Simulation summary

Compound & Symmetry & Case & Theory & Phonon thermal conductivity (κ_ph) [W/m-K] & κ_lat without phonon-isotope scattering [W/m-K] & Lattice thermal conductivity at a crystallite size of 100 nm [W/m-K] & Lattice thermal diffusivity [mm²/s] & Heat capacity at constant volume (C_v) [MJ/(m³ K)] & Anharmonic linewidth/frequency (heat-capacity-weighted, %) \\
\hline
CsGdHgSe₃ & Cmcm & temperature: 300 K & r2SCAN+rVV10 & 1.0 & 1.0 & 0.81 & 0.80 & 1.29 & 2.8 \\